Computed values

rhombohedral CdAl2Ga6Pd6 (R-3) by optPBE-vdW => unit-cell volume (hexagonal axes, 45 atoms) 778.5 Å³, volume per atom 17.30 Å³
Mo3TiC2Sn2 (P3m1) by TM => unit-cell volume 116.4 Å³, number of formula units Z 1
RbNbO3 (P4mm) by r2SCAN meta-GGA => unit-cell volume 81.07 Å³, number of formula units Z 1, volume per atom 16.21 Å³
orthorhombic MgSiAs2 (Pna21) by DFT (PBEsol) => unit-cell volume (16 atoms) 375.9 Å³